Al1 C1 Hf2 (No. 166); PET-OMAD-S (machine-learned potential); min. optical phonon freq. at Γ (imag. as negative) 128.9 cm⁻¹
Er1 S3 Sc1 (No. 62); r²SCAN; high-frequency dielectric constant ε∞ 7.24; ε0 − ε∞ 12.9; refr. index 2.69; birefringence δ 0.083; R (below Eg) 0.210; electronic contribution to the polarizability 16.9 Å³ per formula unit
Ce1 Fe1 O6 Pb2 (No. 146); r2SCAN+U; electron DOS effective mass 4.6 m_e; effective density of states in the conduction band at 300 K 2.4e+20 cm^-3; energy difference from the first conduction band to the next with the same spin 1.18 eV; mh* 4.9 m_e; hole density-of-states effective mass 11 m_e; effective valence band density of states (300 K) 9.4e+20 cm^-3
As1 I1 Mg1 Sr1 (No. 166); r2SCAN+rVV10; formation energy relative to the convex hull 21 meV per atom; cohesive energy 3.50 eV atom⁻¹; volumetric mass density 4.11 g/cm3; SOC-corrected formation energy -1.427 eV atom⁻¹